First-principles data

Formula  Symmetry  System  Method  Remark  Result
SrW6S8  R-3  -  r2SCAN meta-GGA  -  Im ε_inter at ħω = 0.5 eV 13; Im ε_inter at ħω = 0.75 eV 6.6; Im ε_inter at ħω = 1 eV 4.0; Im ε_inter at ħω = 1.25 eV 2.8; Im ε_inter at ħω = 1.5 eV 1.7; Im ε_inter at ħω = 2 eV 2.3
BaPt4Pd8  C2/m  -  r2SCAN+D3(BJ)-ATM  -  electronic density of states near the Fermi level (within about 0.4 eV) 1.122 states/eV per atom
Cu2MgSnTe4  I-4, tetragonal  (103)-oriented surface, outermost layer Te, subsurface Mg and, on the other side, outermost layer Sn, subsurface Te  r2SCAN+rVV10  -  average surface energy 0.56 J m-2; average tensile surface stress (τ11 + τ22)/2 0.7 N/m
KLiCoCl4  P21/m, monoclinic  -  r2SCAN+U+rVV10  -  energy separation to the next valence band of the same spin 0.10 eV
CsBe4As3  P4/mmm, tetragonal  -  r2SCAN meta-GGA  -  elastic constant C33 79.19 GPa; elastic constant C44 32.72 GPa; Poisson's ratio from the Hill-averaged bulk and shear moduli 0.203; longitudinal sound velocity vl (polycrystalline) 4.788 km/s; transverse elastic wave velocity in the polycrystal 2.924 km/s; Debye temperature from elastic constants 360.7 K
Fm-3m TiN(100)/P63cm YInO3(10-10)  -  -  r2SCAN+rVV10  this method failed a lab check: work of separation  ideal work of separation (W_sep) 1.18 J m-2
Ag2B2S3Se  C2, monoclinic  -  GGA-PBEsol  doubtful  mh* (harmonic average over directions) 0.834 m_0
SrTeSe2  Aea2, orthorhombic  -  G0W0 with spin-orbit coupling  -  computed band gap Eg 1.2 eV